Computed values

rev-vdW-DF2 gives ordered Mg0.5Zn0.5GeO2 (Pmm2, orthorhombic) a volume of 11.9 A^3/atom.

r2SCAN meta-GGA predicts that Os2RuSnTa2TiW3 (P4/nmm, tetragonal) has a volume of 15.9 A^3/atom.

r2SCAN meta-GGA predicts that Sc3ZnAl3 (Imm2) has a volume of 19.1 A^3/atom.

r2SCAN meta-GGA gives the rubidium mercury fluoride Rb3Hg4F12 (Im-3, cubic) a volume of 18.8 A^3/atom.